First-principles data

Formula; Symmetry; Theory; Result
Zn2In2GaGe; P1; SOGGA11; volume of the unit cell (Z = 1) 127.1 Å³
Sr2Cu3O4Cl2; I4/mmm; r2SCAN; "volume of the unit cell 378.8 Å³; number of formula units Z 2"
LaEu2SnN; P4/mmm; r2SCAN+rVV10; volume of the unit cell (Z = 1) 128.1 Å³
Pb2Sn4S3Se3; P2/m; PBEsol; "volume of the unit cell 307.9 Å³; number of formula units Z 1; volume per atom 25.66 Å³"
RbInSnI6; Imma; r2SCAN+rVV10; "volume of the unit cell (Z = 4) 1863 Å³; volume per atom 51.76 Å³"
Li5In4; P-3m1; r2SCAN; volume of the unit cell (9 atoms) 173.7 Å³
4H-ZnSe; P6_3mc; PBEsol; volume of the unit cell (Z = 4) 179.3 Å³
In2ZrBr6; I4/m; r2SCAN+rVV10; "volume of the unit cell 565.4 Å³; number of formula units Z 2"
NbAsP; Cm; HSE06; "volume of the unit cell (Z = 4) 201.2 Å³; volume per atom 16.77 Å³"
LiBiS2; R-3m; r2SCAN; "volume of the unit cell (hexagonal axes, 12 atoms) 258.5 Å³; volume per atom 21.54 Å³"
LuV21Te22Se17S3; Cm; r2SCAN; volume of the unit cell (128 atoms) 3113 Å³
SrAg4Zn; P-6m2; LDA; "volume of the unit cell 117.7 Å³; number of formula units Z 1"
MnRh7; Fm-3m; SevenNet-l3i5 (machine-learned potential); "volume of the unit cell 450.5 Å³; number of formula units Z 4"
ZnCd5O6; P31m; PBEsol; volume of the unit cell (12 atoms) 183.3 Å³
MgAu6Sb; P4/mmm; r2SCAN; "volume of the unit cell 146.8 Å³; number of formula units Z 1; volume per atom 18.35 Å³"
ZrGeO4; C2/m; PBEsol; "volume of the unit cell 310.8 Å³; number of formula units Z 4"
Sc6SeS5; C2/m; r2SCAN; volume of the unit cell (Z = 2) 435.1 Å³
tetragonal Zn3P2; -; PET-MAD (a learned potential that was trained on r2SCAN), at its own relaxed structure and not DFT's; "volume of the unit cell (40 atoms) 728.8 Å³; volume per atom 18.22 Å³"
GeF2; Fm-3m; PBEsol; "volume of the unit cell 161.2 Å³; number of formula units Z 4"
Ca5Pd6Sn6; Im-3m; r2SCAN; "volume of the unit cell (Z = 2) 778.3 Å³; volume per atom 22.89 Å³"
Pd7Cd; Fm-3m; r2SCAN; volume of the unit cell (Z = 4) 491.4 Å³
Rb3BAs2; C2/c; HSE06; "volume of the unit cell (24 atoms) 847.4 Å³; volume per atom 35.31 Å³"
BaNi9Al10; P3m1; r2SCAN; "volume of the unit cell 283.2 Å³; number of atoms in the cell 20"
α-WCl6; -; HSE06+D3; volume of the unit cell (hexagonal axes, Z = 3) 595.0 Å³